Calculated properties

C16H4N4Cl4 [P-1]
functional: r²SCAN+rVV10
shear modulus: 7.9 GPa
Young's modulus: 20.1 GPa
Poisson ratio: 0.28
density: 1.90 g/cm³
hydrostatic bulk modulus: 12.5 GPa
universal anisotropy index: 11

alpha-PbSnF4
functional: r²SCAN+rVV10
shear modulus: 13.5 GPa
Young's modulus: 36.1 GPa
Poisson ratio: 0.34
density: 7.12 g/cm³
hydrostatic bulk modulus: 34.6 GPa
universal anisotropy index: 4.7
expt.: density = 6.57 g/cm³ (tetragonal, X-ray density)

alpha-BaAlF5
functional: r2SCAN
shear modulus: 28 GPa
Young's modulus: 70 GPa

Bi4MnTe7 [C2/m, #12]
functional: r²SCAN+rVV10
shear modulus: 16.9 GPa
Young's modulus: 43.2 GPa
Poisson ratio: 0.28
density: 7.36 g/cm³
hydrostatic bulk modulus: 31.8 GPa
universal anisotropy index: 1.1

TiVGeC [P-6m2, #187]
functional: r2SCAN
shear modulus: 108 GPa
Young's modulus: 270 GPa
Poisson ratio: 0.24
density: 6.10 g/cm³
hydrostatic bulk modulus: 175 GPa
universal anisotropy index: 0.40

ordered BaMg0.5Zn1.5Ag2 [P-4m2, #115]
functional: r2SCAN
shear modulus: 9.6 GPa
Young's modulus: 26.9 GPa
Poisson ratio: 0.40
density: 6.41 g/cm³
hydrostatic bulk modulus: 47.0 GPa
universal anisotropy index: 2.8

Mg2RhAu6 [C2/m, #12]
functional: r2SCAN
shear modulus: 36.2 GPa
Young's modulus: 99.8 GPa
Poisson ratio: 0.38
density: 14.6 g/cm³
hydrostatic bulk modulus: 134 GPa
universal anisotropy index: 0.78

ScMo2(BO3)3 [P-3c1, #165]
functional: r²SCAN+U
shear modulus: 83 GPa
Young's modulus: 216 GPa